Simulation summary

Cs$_{3}$Al$_{2}$Sb$_{3}$ in P2$_{1}$/m, interstitial Al / r²SCAN+rVV10 with HSE06 band edges / zero phonon line (hole capture at charge 0): 0.91 eV / relaxation energy (hole capture at charge 0): 0.26 eV / mean phonon energy (hole capture at charge 0): 23 meV / lower bound on the Huang Rhys factor (hole capture at charge 0): 11.2 / classical barrier to nonradiative capture (hole capture at charge 0): 0.41 eV / emission peak if radiative (hole capture at charge 0): 0.65 eV
β-Y(BH$_{4}$)$_{3}$, vacant H site / r²SCAN with HSE06 band edges / zero phonon line (hole capture at charge 0): 3.84 eV / relaxation energy (hole capture at charge 0): 1.99 eV / mean phonon energy (hole capture at charge 0): 64 meV / classical barrier to nonradiative capture (hole capture at charge 0): 0.43 eV / emission peak if radiative (hole capture at charge 0): 1.85 eV / emission width at 300 K (hole capture at charge 0): 0.91 eV
Cu$_{2}$AlBS$_{4}$ in I$\bar{4}$, Gd-on-Cu substitution, 2c site (0, 0.5, 0.25) / r²SCAN with HSE06 band edges / zero phonon line (hole capture at charge +1): 1.68 eV / relaxation energy (hole capture at charge +1): 0.11 eV / emission peak if radiative (hole capture at charge +1): 1.58 eV / emission width at 300 K (hole capture at charge +1): 0.17 eV
CaAl2Te4 in P4/nbm, F on Te's site / r²SCAN+rVV10 with HSE06 band edges / zero phonon line (hole capture at charge 0): 1.64 eV / relaxation energy (hole capture at charge 0): 0.98 eV / mean phonon energy (hole capture at charge 0): 18 meV / lower bound on the Huang Rhys factor (hole capture at charge 0): 55.7 / classical barrier to nonradiative capture (hole capture at charge 0): 0.11 eV / emission peak if radiative (hole capture at charge 0): 0.66 eV